Calculated properties

## Mn9Si7N16 (space group P-4), double counting: fixed, bands: r2scan, kelvin: 600
r²SCAN+DMFT at 600 K with a fixed double counting, paramagnetic results
calculated paramagnetic-phase band gap from dynamical mean-field theory: 0.0 eV
DMFT long-time local moment along one axis in the paramagnetic state, maximum over sites: 4.51 μ_B
maximum DMFT instantaneous local moment √⟨m_z²⟩: 4.56 μ_B